First-principles data

Task: estimate the r2SCAN result for ErPd3S4 (Pm-3n).
Answer: N_5d(EF) of Er in states/(eV·Er atom) 0.025, N_4d(EF) of Pd in states/(eV·Pd atom) 0.51 and N_3p(EF) of S in states/(eV·S atom) 0.31

Task: estimate the r2SCAN result for LiTl2ScF6 (Fm-3m).
Answer: average Bader charge of Li 0.93 e, average Bader charge of Tl 0.88 e, average Bader charge of Sc 2.23 e and average Bader charge of F -0.82 e

Task: estimate the r2SCAN result for AgZn2AlSe4 (I-42m).
Answer: theoretical density 5.10 g/cm³, signed distance to the hull of all other phases (positive above) 10 meV atom⁻¹ and E_coh 3.22 eV/atom

Task: estimate the HSE06+SOC result for hole carriers in cubic double perovskite Ba2MgWO6.
Answer: absolute Seebeck coefficient S(T = 600 K) at doping level N = 1e+18 cm⁻³ 825 uV/K, absolute Seebeck coefficient S(T = 600 K) at doping level N = 1e+19 cm⁻³ 627 uV/K, absolute Seebeck coefficient S(T = 600 K) at doping level N = 1e+20 cm⁻³ 428 uV/K and absolute Seebeck coefficient S(T = 600 K) at doping level N = 1e+21 cm⁻³ 232 uV/K

Task: estimate the r²SCAN+rVV10 result for the SiO2(100) [I-42d]/tetragonal CdAs2(110) interface.
Answer: minimum atom–atom distance between film and substrate 1.79 Å

Q: What does r2SCAN give for Sn-119 Mossbauer data on CaZn4Sn3 (P4/mmm)?
A: The mean isomer shift δ with respect to CaSnO3 or SnO2 is 1.88 mm/s.

Task: estimate the r²SCAN+rVV10 result for CuV4Te8 (F-43m).
Answer: μ0M 0.25 T and spin polarization P at the Fermi energy -30 %

Q: What does r²SCAN+U+rVV10 shifted to the HSE06 gap give for Cs2SnVBr6 (Fm-3m)?
A: The n(0) is 1.99, the electronic part of the relative permittivity (εel) is 3.96, the RI at 589 nm is 2.08, the reciprocal dispersive power is 15, the direct absorption onset at α = 1 μm⁻¹ is 3.38 eV and the calculated energy difference ΔE (absorption onset minus band gap) is 0.10 eV.

Task: estimate the r²SCAN with HSE06 band edges result for V_Ir in IrSbP (P2_1/c) (remark: further charges may be stable).
Answer: zero-phonon line for hole capture in charge state -1 0.77 eV, Franck–Condon relaxation energy on hole trapping by the -1 charge state 0.11 eV, mean phonon energy Eph for capture of a hole by the -1 charge state 26 meV, lower-bound Huang-Rhys factor for capture of a hole by the defect with charge -1 4.3, ΔEb (classical, nonradiative hole capture, q = -1) 0.96 eV and vertical emission energy for radiative hole capture by the -1 state 0.66 eV

Task: estimate the r²SCAN+U result for Cs2RbNpF8 (I-4m2).
Answer: energy above the convex hull 0.0 meV atom⁻¹ and theoretical density 4.86 g/cm³

Task: estimate the r2SCAN result for ThCr2Si2-type TlCo2S2.
Answer: imaginary part of the interband dielectric function at 0.5 eV 0.62, imaginary part of the interband dielectric function at 0.75 eV 1.3, imaginary part of the interband dielectric function at 1 eV 5.4, imaginary part of the interband dielectric function at 1.25 eV 6.2, imaginary part of the interband dielectric function at 1.5 eV 5.3 and imaginary part of the interband dielectric function at 2 eV 12

Q: What does r²SCAN+U give for VB2O4 (C2/c)?
A: The specific heat cv at 298 K is 0.679 kJ/(kg K).

Q: What does r2SCAN give for Na2LuMoO4(PO4) (Ibca)?
A: The bandgap pressure coefficient αP is 13.5 meV/GPa, the calculated change in band gap per unit volumetric strain is -0.89 eV, the calculated hydrostatic deformation potential of the lowest direct gap (dE/d ln V) is -0.89 eV and the hydrostatic bulk modulus is 65.6 GPa.

Q: What does r2SCAN give for Rb2BiMoO4(PO4) (Ibca)?
A: The electron effective mass along [100] is 1.9 mₑ and the me*[010] is 4.8 mₑ.

Task: estimate the r²SCAN+rVV10 result for a 2D sheet of Pb2Bi2S5 (P-3m1) (2 layers).
Answer: cleavage energy 0.28 J m-2

Task: estimate the r2SCAN result for Mg4ZnIn7 (P-3m1).
Answer: Re(ε) at 633 nm -37 and imaginary part of the dielectric constant at a wavelength of 633 nm 25